DFT results

[r2SCAN meta-GGA] Cu2CdSiS4 (Pmn21, #31) (remark: signs depend on the cell's orientation): electronic contribution to the electro-optic coefficient r33 = -0.55 pm/V, electronic contribution to the electro-optic coefficient r51 = 0.01 pm/V, electronic contribution to the electro-optic coefficient r23 = -0.06 pm/V, electronic contribution to the electro-optic coefficient r42 = -0.05 pm/V, electronic contribution to the electro-optic coefficient r13 = 0.01 pm/V
[r2SCAN meta-GGA] lithium niobium oxide (LiNbO2) (R3m, #160) (remark: signs depend on the cell's orientation): electronic contribution to the electro-optic coefficient r22 = 2.48 pm/V, electronic contribution to the electro-optic coefficient r33 = -0.71 pm/V, electronic contribution to the electro-optic coefficient r51 = -0.03 pm/V, electronic contribution to the electro-optic coefficient r13 = -0.01 pm/V
[r2SCAN meta-GGA] cadmium beryllium sulfide (CdBeS2) (Pmc21, #26) (remark: signs depend on the cell's orientation): electronic contribution to the electro-optic coefficient r33 = -1.68 pm/V, electronic contribution to the electro-optic coefficient r23 = 0.91 pm/V, electronic contribution to the electro-optic coefficient r42 = 0.92 pm/V, electronic contribution to the electro-optic coefficient r51 = 0.20 pm/V, electronic contribution to the electro-optic coefficient r13 = 0.22 pm/V
[r2SCAN and r2SCAN+rVV10] Cd3Se2S (Cc, #9) (remark: signs depend on the cell's orientation): electronic contribution to the electro-optic coefficient r33 = 3.14 pm/V, electronic contribution to the electro-optic coefficient r11 = -2.21 pm/V, electronic contribution to the electro-optic coefficient r62 = 2.22 pm/V, electronic contribution to the electro-optic coefficient r21 = 2.22 pm/V, electronic contribution to the electro-optic coefficient r42 = -1.58 pm/V, electronic contribution to the electro-optic coefficient r23 = -1.58 pm/V